Computed values

hybrid DFT (HSE06) gives monoclinic YScTl2S4 (P2/m, No. 10) a conventional cell volume of 198.2 Å³ and a number of atoms in the cell of 8.
DFT (r2SCAN) predicts that YAlTeO6 (P312) has a conventional cell volume of 106.7 Å³ and a number of atoms in the cell of 9.
DFT-PBEsol predicts that vacancy-ordered double perovskite Rb2SeBr6 (Fm-3m) has a conventional cell volume of 1149 Å³ and a number of formula units Z of 4.
DFT-PBEsol gives trigonal La2Zn3 (P-3m1, No. 164) a conventional cell volume of 108.2 Å³ and a number of formula units Z of 1.
r2SCAN+D4 gives rhombohedral As8O13 (R3m, No. 160) a conventional cell volume (hexagonal axes, 63 atoms) of 1002 Å³ and a volume per atom of 15.90 Å³.
DFT-PBE gives tetragonal Eu2SnSb2H2 (P-4m2, No. 115) a conventional cell volume (Z = 1) of 166.9 Å³ and a volume per atom of 23.84 Å³.
DFT (r2SCAN) predicts that triclinic Cs4BeAl3Ti3O12(AsO4) (P1, No. 1) has a conventional cell volume (Z = 1) of 491.4 Å³ and a volume per atom of 17.55 Å³.
DFT-PBEsol gives hexagonal TiC (titanium carbide) (P63/mmc, No. 194) a conventional cell volume (4 atoms) of 47.28 Å³.
DFT-PBE gives tetragonal NaEuCd2 (P4/mmm, No. 123) a conventional cell volume (Z = 1) of 114.4 Å³ and a volume per atom of 28.60 Å³.
r2SCAN+rVV10 gives monoclinic RbGaS2 (C2/c, No. 15) a conventional cell volume of 444.3 Å³ and a number of formula units Z of 4.
r2SCAN+rVV10 predicts that rhombohedral GaBPAs (R3m, No. 160) has a conventional cell volume (hexagonal axes) of 202.0 Å³ and a number of atoms in the cell of 12.
DFT-PBE gives K2NiF4-type Rb2MgF4 a conventional cell volume (Z = 2) of 239.5 Å³.
r2SCAN+rVV10 gives trigonal Cs3Tl2AgBr9 (P-3m1, No. 164) a conventional cell volume of 521.9 Å³ and a number of formula units Z of 1.
PET-MAD-S 1.6 (machine-learned potential) predicts that rhombohedral InGa2Al2N5 (R3m, No. 160) has a conventional cell volume (hexagonal axes) of 353.9 Å³, a number of formula units Z of 3 and a volume per atom of 11.80 Å³.
DFT-PBE predicts that Cu2InGaO4 (P-3m1) has a conventional cell volume of 104.1 Å³ and a number of atoms in the cell of 8.
hybrid DFT (HSE06) gives W2MoCo3 (Pmm2) a conventional cell volume (6 atoms) of 76.90 Å³.
DFT (r2SCAN) predicts that trigonal CsInMo2O8 (P-3m1, No. 164) has a conventional cell volume (Z = 1) of 242.9 Å³.
DFT (r2SCAN) predicts that V3In (Cmmm) has a conventional cell volume of 122.9 Å³ and a number of formula units Z of 2.
DFT (r2SCAN) predicts that cubic Lu3InO6 (Ia-3, No. 206) has a conventional cell volume of 1098 Å³ and a number of formula units Z of 8.
r2SCAN+rVV10 predicts that orthorhombic GaNbTe3 (Cmc21, No. 36) has a conventional cell volume (Z = 16) of 2254 Å³ and a volume per atom of 28.17 Å³.
rSCAN predicts that Bi (P63/mmc) has a conventional cell volume of 62.76 Å³ and a number of atoms in the cell of 2.
DFT (r2SCAN) gives H2SiO2 (P41212) a conventional cell volume (Z = 4) of 204.0 Å³.
DFT-PBEsol predicts that orthorhombic TaNbO4 (Pmmm, No. 47) has a conventional cell volume of 139.4 Å³ and a number of formula units Z of 2.
HSEsol gives monoclinic CaLa2Ni2 (P2/m, No. 10) a conventional cell volume (Z = 1) of 130.2 Å³.